| Compound | Space group | Method | Remark | Result |
|---|---|---|---|---|
| Li2HfI6 | R-3 | r2SCAN+rVV10 | - | net moment per formula unit 0.00 μB |
| thallium tin fluoride (TlSn2F5) | P21/m | optB86b-vdW | - | magnetic moment per formula unit 0.00 μB |
| potassium iridium oxide (KIr2O6) | P-31m | r²SCAN | the magnetic order is undecided | magnetic moment per formula unit 0.00 μB |
| intermetallic Ba2PtAu2 | Cmce | r²SCAN | - | total spin moment 0.00 μB/formula unit |
| calcium rhodium silicide (CaRh2Si) | P63/mmc | r²SCAN | - | net magnetic moment per formula unit 0.00 μB |
| intermetallic VRh6Al | P4/mmm | r²SCAN | - | net magnetic moment 0.00 μB/formula unit |
| orthorhombic Ga2Se3 | - | vdW-DF-cx | - | net moment 0.00 μB per formula unit |
| CdC2O2N2H6I2 | P-1 | r2SCAN+rVV10 | - | magnetic moment 0.00 μB per formula unit |